Ca3Pt6SiB2 (R-3m) by DFT (r2SCAN) => volume-specific absorption cross-section σ_abs/V of a small sphere in H₂O (400–700 nm) 22 μm²/μm³, volume-specific absorption cross-section σ_abs/V of a small sphere in H₂O (700–1350 nm) 5.7 μm²/μm³
La4As2TeS (Imma) by r²SCAN+rVV10 => volume-specific absorption cross-section σ_abs/V of a small sphere in H₂O (400–700 nm) 8.8 μm²/μm³, volume-specific absorption cross-section σ_abs/V of a small sphere in H₂O (700–1350 nm) 20 μm²/μm³
HfAs2 (P4/nmm) by DFT (r2SCAN) => volume-specific absorption cross-section σ_abs/V of a small sphere in H₂O (400–700 nm) 11 μm²/μm³, volume-specific absorption cross-section σ_abs/V of a small sphere in H₂O (700–1350 nm) 5.4 μm²/μm³
MoPt14Zn (P4/mmm) by DFT (r2SCAN) => volume-specific absorption cross-section σ_abs/V of a small sphere in H₂O (400–700 nm) 9.9 μm²/μm³, volume-specific absorption cross-section σ_abs/V of a small sphere in H₂O (700–1350 nm) 2.0 μm²/μm³
CaLaPd2Zn2 (P-3m1) by DFT (r2SCAN) => volume-specific absorption cross-section σ_abs/V of a small sphere in H₂O (400–700 nm) 26 μm²/μm³, volume-specific absorption cross-section σ_abs/V of a small sphere in H₂O (700–1350 nm) 5.5 μm²/μm³
Ag4Ba2InZn3 (P-4m2) by DFT (r2SCAN) => volume-specific absorption cross-section σ_abs/V of a small sphere in H₂O (400–700 nm) 24 μm²/μm³, volume-specific absorption cross-section σ_abs/V of a small sphere in H₂O (700–1350 nm) 4.1 μm²/μm³
Mg4PdSn (C2/c) by DFT (r2SCAN) => volume-specific absorption cross-section σ_abs/V of a small sphere in H₂O (400–700 nm) 12 μm²/μm³, volume-specific absorption cross-section σ_abs/V of a small sphere in H₂O (700–1350 nm) 3.7 μm²/μm³
As2Rb3Tl3 (Cmcm) by r²SCAN+rVV10 => volume-specific absorption cross-section σ_abs/V of a small sphere in H₂O (400–700 nm) 12 μm²/μm³, volume-specific absorption cross-section σ_abs/V of a small sphere in H₂O (700–1350 nm) 4.5 μm²/μm³
HfN2Ti (P63/mmc) by DFT (r2SCAN) => volume-specific absorption cross-section σ_abs/V of a small sphere in H₂O (400–700 nm) 22 μm²/μm³, volume-specific absorption cross-section σ_abs/V of a small sphere in H₂O (700–1350 nm) 2.3 μm²/μm³
NiOTi3 (Cmcm) by DFT (r2SCAN) => volume-specific absorption cross-section σ_abs/V of a small sphere in H₂O (400–700 nm) 14 μm²/μm³, volume-specific absorption cross-section σ_abs/V of a small sphere in H₂O (700–1350 nm) 4.3 μm²/μm³
AlHfZn2 (P4/mmm) by DFT (r2SCAN) => volume-specific absorption cross-section σ_abs/V of a small sphere in H₂O (400–700 nm) 13 μm²/μm³, volume-specific absorption cross-section σ_abs/V of a small sphere in H₂O (700–1350 nm) 7.2 μm²/μm³
BaGa4IrRh2 (R-3m) by DFT (r2SCAN) => volume-specific absorption cross-section σ_abs/V of a small sphere in H₂O (400–700 nm) 19 μm²/μm³, volume-specific absorption cross-section σ_abs/V of a small sphere in H₂O (700–1350 nm) 7.1 μm²/μm³
P3S2TeY6 (C2/m) by DFT (r2SCAN) => volume-specific absorption cross-section σ_abs/V of a small sphere in H₂O (400–700 nm) 9.5 μm²/μm³, volume-specific absorption cross-section σ_abs/V of a small sphere in H₂O (700–1350 nm) 25 μm²/μm³
Pt2SrTiZn (I-4m2) by DFT (r2SCAN) => volume-specific absorption cross-section σ_abs/V of a small sphere in H₂O (400–700 nm) 14 μm²/μm³, volume-specific absorption cross-section σ_abs/V of a small sphere in H₂O (700–1350 nm) 6.6 μm²/μm³
YNiGa (P-62m) by DFT (r2SCAN) => volume-specific absorption cross-section σ_abs/V of a small sphere in H₂O (400–700 nm) 15 μm²/μm³, volume-specific absorption cross-section σ_abs/V of a small sphere in H₂O (700–1350 nm) 6.7 μm²/μm³
Rh4SbSc3 (R-3m) by DFT (r2SCAN) => volume-specific absorption cross-section σ_abs/V of a small sphere in H₂O (400–700 nm) 14 μm²/μm³, volume-specific absorption cross-section σ_abs/V of a small sphere in H₂O (700–1350 nm) 6.6 μm²/μm³
PdTl2 (I4/mcm) by DFT (r2SCAN) => volume-specific absorption cross-section σ_abs/V of a small sphere in H₂O (400–700 nm) 17 μm²/μm³, volume-specific absorption cross-section σ_abs/V of a small sphere in H₂O (700–1350 nm) 2.8 μm²/μm³
SiTi5 (R32) by DFT (r2SCAN) => volume-specific absorption cross-section σ_abs/V of a small sphere in H₂O (400–700 nm) 11 μm²/μm³, volume-specific absorption cross-section σ_abs/V of a small sphere in H₂O (700–1350 nm) 3.6 μm²/μm³
CsPdH3 (P63/mmc) by DFT (r2SCAN) => volume-specific absorption cross-section σ_abs/V of a small sphere in H₂O (400–700 nm) 31 μm²/μm³, volume-specific absorption cross-section σ_abs/V of a small sphere in H₂O (700–1350 nm) 1.3 μm²/μm³
AlHf2Mn3 (P63/mmc) by DFT (r2SCAN) => volume-specific absorption cross-section σ_abs/V of a small sphere in H₂O (400–700 nm) 15 μm²/μm³, volume-specific absorption cross-section σ_abs/V of a small sphere in H₂O (700–1350 nm) 4.4 μm²/μm³
BaMgAu2In (I-4m2) by DFT (r2SCAN) => volume-specific absorption cross-section σ_abs/V of a small sphere in H₂O (400–700 nm) 26 μm²/μm³, volume-specific absorption cross-section σ_abs/V of a small sphere in H₂O (700–1350 nm) 4.9 μm²/μm³
Pd2SbTe (P-6m2) by DFT (r2SCAN) => volume-specific absorption cross-section σ_abs/V of a small sphere in H₂O (400–700 nm) 24 μm²/μm³, volume-specific absorption cross-section σ_abs/V of a small sphere in H₂O (700–1350 nm) 3.6 μm²/μm³
Au3Al2 (Pnma) by DFT (r2SCAN) => volume-specific absorption cross-section σ_abs/V of a small sphere in H₂O (400–700 nm) 14 μm²/μm³, volume-specific absorption cross-section σ_abs/V of a small sphere in H₂O (700–1350 nm) 3.2 μm²/μm³
BaMg5 (F-43m) by DFT (r2SCAN) => volume-specific absorption cross-section σ_abs/V of a small sphere in H₂O (400–700 nm) 15 μm²/μm³, volume-specific absorption cross-section σ_abs/V of a small sphere in H₂O (700–1350 nm) 2.9 μm²/μm³
Ag8Zn (I4/mmm) by DFT (r2SCAN) => volume-specific absorption cross-section σ_abs/V of a small sphere in H₂O (400–700 nm) 47 μm²/μm³, volume-specific absorption cross-section σ_abs/V of a small sphere in H₂O (700–1350 nm) 0.48 μm²/μm³
BiCGaLa4 (Cmcm) by DFT (r2SCAN) => volume-specific absorption cross-section σ_abs/V of a small sphere in H₂O (400–700 nm) 16 μm²/μm³, volume-specific absorption cross-section σ_abs/V of a small sphere in H₂O (700–1350 nm) 6.1 μm²/μm³
NaP2RhTc (I-4m2) by DFT (r2SCAN) => volume-specific absorption cross-section σ_abs/V of a small sphere in H₂O (400–700 nm) 16 μm²/μm³, volume-specific absorption cross-section σ_abs/V of a small sphere in H₂O (700–1350 nm) 6.9 μm²/μm³
Pd2Pt3Ag (P-3m1) by DFT (r2SCAN) => volume-specific absorption cross-section σ_abs/V of a small sphere in H₂O (400–700 nm) 15 μm²/μm³, volume-specific absorption cross-section σ_abs/V of a small sphere in H₂O (700–1350 nm) 2.6 μm²/μm³
CaLaNi2P2 (P-3m1) by DFT (r2SCAN) => volume-specific absorption cross-section σ_abs/V of a small sphere in H₂O (400–700 nm) 21 μm²/μm³, volume-specific absorption cross-section σ_abs/V of a small sphere in H₂O (700–1350 nm) 9.3 μm²/μm³
Ag12AlMg3 (P4/mmm) by DFT (r2SCAN) => volume-specific absorption cross-section σ_abs/V of a small sphere in H₂O (400–700 nm) 28 μm²/μm³, volume-specific absorption cross-section σ_abs/V of a small sphere in H₂O (700–1350 nm) 0.59 μm²/μm³
Pd4In3Ga (R3) by DFT (r2SCAN) => volume-specific absorption cross-section σ_abs/V of a small sphere in H₂O (400–700 nm) 17 μm²/μm³, volume-specific absorption cross-section σ_abs/V of a small sphere in H₂O (700–1350 nm) 5.1 μm²/μm³
Ag6Au3In2 (C2/m) by DFT (r2SCAN) => volume-specific absorption cross-section σ_abs/V of a small sphere in H₂O (400–700 nm) 25 μm²/μm³, volume-specific absorption cross-section σ_abs/V of a small sphere in H₂O (700–1350 nm) 1.4 μm²/μm³